According to HSE06 with spin–orbit coupling, electrons in ZnGa2Se4 in P-42m has a maximum power factor divided by relaxation time at 300 K of 3.4 ×10¹⁰ W/(m K² s), a maximum power factor divided by relaxation time at 600 K of 13 ×10¹⁰ W/(m K² s) and a maximum power factor divided by relaxation time at 900 K of 26 ×10¹⁰ W/(m K² s).
At the r²SCAN with spin–orbit coupling level, holes in the valence band of rhombohedral Sr2O(CN2) in R-3m shows a maximum power factor divided by relaxation time at 300 K of 19 ×10¹⁰ W/(m K² s), a maximum power factor divided by relaxation time at 600 K of 38 ×10¹⁰ W/(m K² s) and a maximum power factor divided by relaxation time at 900 K of 44 ×10¹⁰ W/(m K² s).
At the r²SCAN with spin–orbit coupling level, electrons in PtSnSe4 in C2/m (remark: The undoped crystal's own electrons and holes change the coefficient by 10 μV/K or more up to 10¹⁸ per cm³ at 600 K and up to 10¹⁹ at 900 K, and the second set's often at heavier doping and lower temperature too. Those values hang on the gap, and on giving electrons and holes the same relaxation time. r2SCAN usually makes a gap too narrow. HSE06 gives these bands a gap of 0.99 eV) shows a maximum power factor divided by relaxation time at 300 K of 28 ×10¹⁰ W/(m K² s), a maximum power factor divided by relaxation time at 600 K of 63 ×10¹⁰ W/(m K² s) and a maximum power factor divided by relaxation time at 900 K of 79 ×10¹⁰ W/(m K² s).
According to r²SCAN with spin–orbit coupling, electrons in the conduction band of hexagonal SmCdGa in P-62m (remark: The undoped crystal's own electrons and holes change the coefficient by 10 μV/K or more up to 10²¹ per cm³ at 300 K, up to 10²¹ at 600 K and up to 10²¹ at 900 K, and the second set's often at heavier doping and lower temperature too. Those values hang on the overlap, and on giving electrons and holes the same relaxation time. r2SCAN can close a real gap. In the DFT code and without spin-orbit coupling, HSE06 gives these bands no gap) has a maximum power factor divided by relaxation time at 300 K of 1.8 ×10¹⁰ W/(m K² s), a maximum power factor divided by relaxation time at 600 K of 7.5 ×10¹⁰ W/(m K² s) and a maximum power factor divided by relaxation time at 900 K of 13 ×10¹⁰ W/(m K² s).
At the r²SCAN with spin–orbit coupling level, holes in the valence band of orthorhombic AgInHfS4 in Imma (remark: The undoped crystal's own electrons and holes change the coefficient by 10 μV/K or more up to 10¹⁸ per cm³ at 900 K, and the second set's often at heavier doping and lower temperature too. Those values hang on the gap, and on giving electrons and holes the same relaxation time. r2SCAN usually makes a gap too narrow. HSE06 gives these bands a gap of 1.55 eV) shows a maximum power factor divided by relaxation time at 300 K of 23 ×10¹⁰ W/(m K² s), a maximum power factor divided by relaxation time at 600 K of 44 ×10¹⁰ W/(m K² s) and a maximum power factor divided by relaxation time at 900 K of 56 ×10¹⁰ W/(m K² s).
At the HSE06 with spin–orbit coupling level, electrons in the conduction band of monoclinic KNa3WO5 in C2/m (remark: The electrons are so heavy that they may hop rather than move in bands, which the calculation assumes) shows a maximum power factor divided by relaxation time at 300 K of 11 ×10¹⁰ W/(m K² s), a maximum power factor divided by relaxation time at 600 K of 14 ×10¹⁰ W/(m K² s) and a maximum power factor divided by relaxation time at 900 K of 14 ×10¹⁰ W/(m K² s).
At the HSE06 with spin–orbit coupling level, holes in the valence band of monoclinic sodium tetratungstate in C2/m shows a maximum power factor divided by relaxation time at 300 K of 10 ×10¹⁰ W/(m K² s), a maximum power factor divided by relaxation time at 600 K of 20 ×10¹⁰ W/(m K² s) and a maximum power factor divided by relaxation time at 900 K of 28 ×10¹⁰ W/(m K² s).
At the r²SCAN with spin–orbit coupling level, electrons in Ba2Sc2O5 in Pbam shows a maximum S²σ/τ at 300 K for abs(S) ≥ 100 μV/K of 5.1 ×10¹⁰ W/(m K² s).